DFT results

crystal  functional  remark  result
interface of GaSb with AlSb0.875P0.125 (substrate: GaSb(001))  HSE06 + spin-orbit coupling  -  E_c(second layer) - E_c(first layer) 0.296 eV; E_v(first layer) - E_v(second layer) 0.504 eV; computed E_g(first layer) 0.589 eV; computed E_g(second layer) 1.390 eV
interface of In0.1875Ga0.8125As0.1875P0.8125 with GaP0.4375As0.5625 (substrate: GaAs(001))  HSE06 + spin-orbit coupling  -  E_c(second layer) - E_c(first layer) -0.0259 eV; E_v(first layer) - E_v(second layer) -0.168 eV; computed E_g(first layer) 1.87 eV; computed E_g(second layer) 1.67 eV
GaAs/In0.75Ga0.25As0.3125P0.6875 on GaAs(001)  HSE06 + spin-orbit coupling  -  E_c(second layer) - E_c(first layer) -0.211 eV; E_v(first layer) - E_v(second layer) 0.124 eV; computed E_g(first layer) 1.30 eV; computed E_g(second layer) 1.22 eV
interface of InP with GaSb0.25As0.75 (substrate: InP(001))  HSE06 + spin-orbit coupling  -  E_c(second layer) - E_c(first layer) -0.055 eV; E_v(first layer) - E_v(second layer) -0.729 eV; computed E_g(first layer) 1.384 eV; computed E_g(second layer) 0.600 eV
interface of AlAs with Ga0.875In0.125As (substrate: GaAs(001))  HSE06 + spin-orbit coupling  -  E_c(second layer) - E_c(first layer) -0.246 eV; E_v(first layer) - E_v(second layer) -0.636 eV; computed E_g(first layer) 1.97 eV; computed E_g(second layer) 1.09 eV
PbZr0.75Ge0.25O3/CaHfO3 on KTaO3(001)  a dielectric-dependent hybrid + spin-orbit coupling  this method failed a lab check: barrier for electrons  E_c(second layer) - E_c(first layer) 2.552 eV
interface of GaP0.75As0.25 with GaP (substrate: GaP0.75As0.25(001))  HSE06 + spin-orbit coupling  -  E_c(second layer) - E_c(first layer) -0.133 eV; E_v(first layer) - E_v(second layer) 0.119 eV; computed E_g(first layer) 2.089 eV; computed E_g(second layer) 2.075 eV
interface of KNbO3 with Ba0.5Pb0.5Hf0.25Ti0.75O3 (substrate: KNbO3(001))  a dielectric-dependent hybrid + spin-orbit coupling  this method failed a lab check: barrier for electrons  E_c(second layer) - E_c(first layer) 0.498 eV
interface of Ga0.125Al0.875Sb with InSb0.25As0.75 (substrate: GaSb(001))  HSE06 + spin-orbit coupling  -  E_c(second layer) - E_c(first layer) -1.308 eV; E_v(first layer) - E_v(second layer) -0.027 eV; computed E_g(first layer) 1.394 eV; computed E_g(second layer) 0.059 eV
BaZrO3/KNbO3 on SrZrO3(001)  a dielectric-dependent hybrid + spin-orbit coupling  this method failed a lab check: barrier for electrons  E_c(second layer) - E_c(first layer) -1.97 eV
In0.25Al0.75As0.6875Sb0.3125/In0.25Ga0.75As on InP(001)  HSE06 + spin-orbit coupling  -  E_c(second layer) - E_c(first layer) -0.855 eV; E_v(first layer) - E_v(second layer) -0.107 eV; computed E_g(first layer) 1.570 eV; computed E_g(second layer) 0.609 eV
Ge/Hg0.125Mg0.875S on Ge(110)  HSE06 + spin-orbit coupling  this method failed a lab check: barrier for electrons  E_c(second layer) - E_c(first layer) 0.067 eV